r2SCAN with spin–orbit coupling run on CuNiSbS3 (space group P212121), holes (remark: The undoped crystal's own electrons and holes change the coefficient by 10 μV/K or more up to 10¹⁹ per cm³ at 600 K and up to 10²⁰ at 900 K, and the second set's often at heavier doping and lower temperature too. Those values hang on the gap, and on giving electrons and holes the same relaxation time. r2SCAN usually makes a gap too narrow) finished: thermopower at 300 K for a doping level of 1e+18 cm⁻³ = 593 uV/K, thermopower at 300 K for a doping level of 1e+19 cm⁻³ = 396 uV/K, thermopower at 300 K for a doping level of 1e+20 cm⁻³ = 212 uV/K, thermopower at 300 K for a doping level of 1e+21 cm⁻³ = 84 uV/K
r2SCAN+rVV10 with HSE06 band edges run on C15H15NO8 (space group P-1), N vacancy, in equilibrium with the phases into which the crystal would decompose finished: E_form at the VBM (q = +1) = 0.69 eV, E_form at the VBM (q = 0) = 0.63 eV, E_form at the VBM (q = -1) = 3.55 eV
r2SCAN meta-GGA run on Zn2Ag5Sc (space group No. 38) finished: Sc-site V_zz = 0.40 ×10²¹ V/m², η_Q(Sc) = 0.07, Sc NQCC (absolute value) = 2.11 MHz, highest Sc NQR frequency = 0.451 MHz
r2SCAN meta-GGA run on PdGe2 (space group No. 58) finished: shear modulus G = 47 GPa, modulus of elasticity in tension = 125 GPa
r2SCAN+rVV10 run on P-43m Cu3VS4(100) on Pna21 CdP2(100) finished: minimum atom–atom distance between film and substrate = 2.33 Å
r2SCAN meta-GGA run on Ru6W2B (space group No. 225) finished: elastic stiffness C11 = 528 GPa, elastic stiffness C12 = 219 GPa, elastic stiffness C44 = 199 GPa
r2SCAN meta-GGA run on PtNiCa2N (space group No. 123) finished: d_NN(Ni–N) = 1.76 Å, d_NN(Ca–N) = 2.48 Å, d_NN(Ca–Pt) = 3.04 Å
r2SCAN+U and HSE06 run on FeGeSbO6 (space group No. 102) (remark: signs depend on the cell's orientation) finished: piezoelectric charge constant (d15) = 0.7 pC/N, piezoelectric charge constant (d31) = 0.1 pC/N, piezoelectric charge constant (d33) = -0.1 pC/N
r2SCAN+rVV10 run on calcium monocarbide (space group No. 12) finished: elastic stiffness C46 = -1.8 GPa
r2SCAN meta-GGA run on BiCuPdS3 (space group P212121) finished: hole effective mass along [010] = 1.0 m0, hole effective mass along the c axis = 1.4 m0, hole effective mass along [100] = 1.8 m0
r2SCAN+rVV10 run on C11H14O2S (space group No. 4) finished: DOS effective mass m_d* of the conduction band = 1.8 m0, electron effective density of states (Nc) at 300 K = 5.9e+19 cm^-3, energy difference between the first and second conduction bands = 0.32 eV, valence band DOS mass = 16 m0, effective valence band density of states (300 K) = 1.7e+21 cm^-3, energy separation ΔE to the next valence band = 0.00 eV
r2SCAN+U run on Fe4CaO6 (space group No. 63) finished: shear modulus G = 71.6 GPa, modulus of elasticity in tension = 188 GPa, Poisson's coefficient ν = 0.31, D_calc = 5.12 g/cm^3, bulk modulus under hydrostatic loading = 168 GPa, elastic anisotropy (universal index) = 0.23
G0W0@r2SCAN, with spin-orbit coupling where it matters, at 300 K run on layered perovskite strontium pyroniobate (space group No. 36) finished: m*_DOS (electrons, G0W0) = 1.48 m0
r2SCAN+U run on FeGa2P3O12 (space group No. 5) finished: elastic stiffness C44 = 29.7 GPa, elastic stiffness C55 = 31.5 GPa, elastic stiffness C66 = 18.8 GPa, elastic stiffness C15 = 4.3 GPa, elastic stiffness C25 = -3.1 GPa, elastic stiffness C35 = -1.6 GPa
Boltzmann equation in PET-MAD, on a structure that the potential relaxed and DFT didn't run on CdPbCs2S4 (space group No. 15), temperature: 300 finished: mean frequency-normalised phonon linewidth at 300 K from MLIP-based Boltzmann transport = 8.78 %
AM05 run on Ga2InBSb4 (space group No. 160) finished: average DOS within approximately ±0.2 eV of the Fermi level = 0.064 states/eV per atom
r2SCAN+rVV10 run on TiSi2(010) [Cmcm] on a Ge4As2Te7(0001) substrate, lattice match 2 finished: minimum atom–atom distance between film and substrate = 2.69 Å, interfacial dipole energy = -0.161 eV
DFT (PBEsol) run on KPS (space group P21/m) finished: E_f = -0.65 eV/atom
rVV10 run on Hf3Sr2O8 (space group No. 12) (remark: doubtful: it includes the strain energy of another functional's geometry) finished: E_f = -3.59 eV/atom
PET-MAD-S 1.6 (machine-learned potential) run on Mo2W4TiTa (space group No. 115) finished: E_f = -0.11 eV/atom
HSE06 hybrid DFT run on alpha-diarsenic tritelluride (space group No. 12), substitutional Ni on the As site (NiAs), on the 4i (0.29, 0, 0.86) site finished: zero-phonon line energy E_ZPL for capture of an electron by the defect with charge 0 = 0.56 eV
r2SCAN meta-GGA run on Al6Ru5Co (space group No. 71) finished: B_0 = 203 GPa
r2SCAN meta-GGA run on InMg2AgS4 (space group No. 8) (remark: signs depend on the cell's orientation) finished: electrooptic constant r31 = 2.22 pm/V, electrooptic constant r62 = -1.90 pm/V, electrooptic constant r23 = 1.24 pm/V, electrooptic constant r53 = 1.17 pm/V, electrooptic constant r11 = 0.95 pm/V, electrooptic constant r21 = -0.85 pm/V
r2SCAN meta-GGA run on MnGd6Si2S14 (space group No. 143) finished: CBM effective mass = 1.80 m0
r2SCAN meta-GGA run on SnGeO4 (space group No. 65), (001)-plane biaxial strain: -1.5% finished: strain energy = 6.387 meV per atom, mean in-plane stress σ_∥ (positive = tensile) = -5.898 GPa
r2SCAN+rVV10 with HSE06 band edges run on Ag2MgSiTe4 (space group I-42m), Al on Mg's site, in the growth that favours it most finished: E_form (E_F at midgap) = 0.82 eV
MACE-MPA-0+D3(BJ) (machine-learned potential) run on caesium calcium chloride (space group No. 127) (remark: doubtful) finished: E_f = -2.54 eV/atom
r2SCAN+rVV10 run on amorphous Hf54Zr20Y15Si11 oxynitride with 35% N (remark: a learned potential made the glass; this method failed its lab check; its conductivities tend to be low) finished: Allen–Feldman thermal conductivity κ_AF at 300 K = 0.800 W m⁻¹ K⁻¹, coefficient of thermal diffusivity at 300 K = 0.337 mm²/s
r2SCAN meta-GGA run on CuGaAlPN4 (space group Pc) finished: E_f = -0.74 eV/atom
r2SCAN meta-GGA run on Mn3ScGe2 (space group No. 194) finished: net magnetic moment μ = 0.47 μ_B/atom
r2SCAN meta-GGA run on Ni2SrGe (space group No. 194), (10-11) slab, terminated by half a layer of Ge, with Ni beneath finished: surface formation energy = 1.36 J/m2
r2SCAN meta-GGA run on Ga8P5Sb3 (space group Pm) finished: E_f = -0.34 eV/atom